DFT results

Q: What does r²SCAN give for a Ca3Mn/a-HfSiO4 stack (remark: a learned potential made the glass; this method failed a lab check: effective work function on HfO₂)?
A: The effective work function of the metal on the dielectric is 3.52 eV.